Simulation summary

- orthorhombic Cd2 Hg1 Mg1 S4 (No. 31): r2SCAN+rVV10 volume of the unit cell 392.0 Å³, number of atoms in the cell 16
- orthorhombic S4 Sn1 Zr1 (No. 65): r2SCAN meta-GGA unit cell volume 278.9 Å³, number of formula units Z 2
- rhombohedral Br3 Cs2 I3 S1 (No. 160): DFT-LDA conventional cell volume (hexagonal axes) 928.5 Å³, number of atoms in the cell 27, volume per atom 34.39 Å³
- PrN (Fm-3m): MACE-MPA-0 (machine-learned potential) conventional cell volume (Z = 4) 141.5 Å³, volume per atom 17.68 Å³
- hexagonal C1 Ru1 Ti1 W1 (No. 187): HSE06 hybrid DFT conventional cell volume (8 atoms) 99.56 Å³
- tetragonal N4 Nb1 V3 (No. 123): PET-OMat-S (machine-learned potential) unit cell volume 75.96 Å³, number of formula units Z 1
- triclinic Al1 Cu2 In1 S3 Se1 (No. 1): r2SCAN meta-GGA cell volume V 163.8 Å³, number of formula units Z 1
- monoclinic Cu2 Mg1 Se1 Si1 Te3 (No. 8): r2SCAN0 volume of the conventional unit cell (16 atoms) 418.6 Å³, volume per atom 26.16 Å³
- hexagonal Cu6 Hf1 Y2 (No. 191): PET-OMat-S (machine-learned potential) unit cell volume 153.6 Å³, number of formula units Z 1
- monoclinic F1 Lu1 O3 Se1 (No. 11): HSE06 hybrid DFT unit-cell volume (Z = 2) 193.8 Å³
- MgSc3O (Pm-3m): SevenNet-0 (machine-learned potential) unit-cell volume 87.02 Å³, number of atoms in the cell 5, volume per atom 17.40 Å³
- tetragonal As5 Ca2 Cu6 (No. 139): r2SCAN meta-GGA unit-cell volume 444.3 Å³, number of formula units Z 2, volume per atom 17.09 Å³
- cubic Mo1 Ru1 V2 (No. 225): r2SCAN meta-GGA volume of the conventional unit cell (Z = 4) 220.1 Å³, volume per atom 13.76 Å³
- zinc-blende GaSb: DFT (PBEsol) unit cell volume 228.4 Å³, number of atoms in the cell 8, volume per atom 28.55 Å³
- orthorhombic Ba3 O1 (No. 67): r2SCAN meta-GGA volume of the conventional unit cell (Z = 4) 887.5 Å³
- orthorhombic Mo1 Ni5 Pt6 (No. 71): DFT (PBEsol) volume of the unit cell (Z = 2) 315.6 Å³, volume per atom 13.15 Å³